Calculated properties

- tetragonal Ir2 La1 Sn2 (space group I4/mmm): r2SCAN meta-GGA calculated band gap with spin-orbit coupling 0.00 eV
- tetragonal Mo1 Pt12 Zn3 (space group P4/mmm): r2SCAN meta-GGA calculated band gap with spin-orbit coupling 0.00 eV
- HgSe0.381Te0.619 (space group P3221), random alloy: HSE06 hybrid DFT calculated band gap with spin-orbit coupling 1.07 eV, calculated least direct gap 1.27 eV, calculated gap bowing 0.15 eV
- CaScSb (space group P4/nmm): r²SCAN+rVV10 calculated band gap with spin-orbit coupling 0.00 eV
- monoclinic Cu2 Ir1 La8 (space group C2/m): r2SCAN meta-GGA calculated band gap with spin-orbit coupling 0.00 eV
- hexagonal B4 Sc1 Ta1 (space group P6/mmm): r2SCAN meta-GGA calculated band gap with spin-orbit coupling 0.00 eV
- monoclinic Ag1 Se7 Te4 (space group Cm): r²SCAN+rVV10 calculated band gap with spin-orbit coupling 0.00 eV
- rhombohedral Bi1 In1 Sn1 (space group R3m): HSE06 hybrid DFT calculated band gap with spin-orbit coupling 0.00 eV